DFT results

Formula & Symmetry & System & Theory & Result \\
\hline
monoclinic Mg7Ga3 & C2/m, no. 12 & - & DFT (r2SCAN) & resistivity times mean free path along worst axis 14.2 ×10⁻¹⁶ Ω m² \\
orthorhombic Ag2PSe4 & Cmcm, no. 63 & - & DFT (r2SCAN) & shear modulus 9.7 GPa; Young's modulus 26.7 GPa; Poisson ratio 0.37; density 5.52 g/cm³; hydrostatic bulk modulus 33.8 GPa; universal anisotropy index 0.41 \\
trigonal NiAuBi2 & P-3m1, no. 164 & - & DFT (r2SCAN) & volume 22.5 Å³/atom \\
orthorhombic Mg2VN3 & Cmc21, no. 36 & antisite vanadium on the magnesium sublattice & DD-RSH-CAM & transition level above valence band (0/-1) 2.64 eV; transition level below conduction band (0/-1) 1.11 eV \\
cubic BaPt4Mg & F-43m, no. 216 & - & HSE12s+SOC & theoretical band gap 0.00 eV \\
trigonal YZr3Al8 & P3m1, no. 156 & spin-orbit: if heavy & isotropic Eliashberg theory in r2SCAN & superconducting temperature by isotropic Eliashberg theory in r2SCAN, with any correction for spin-orbit coupling 0.0 K \\
tetragonal Mg4Au5Sn & P4/mmm, no. 123 & - & DFT (r2SCAN) & colour CIELAB (L*) 94; colour CIELAB (a*) -1; colour CIELAB (b*) 2; colour CIELAB (C*) 2 \\
Nb2Ni2Ir & P4/mbm & - & DFT (r2SCAN) & shear modulus 118 GPa; Young's modulus 306 GPa; Poisson ratio 0.30; density 11.7 g/cm³; hydrostatic bulk modulus 253 GPa; universal anisotropy index 0.08 \\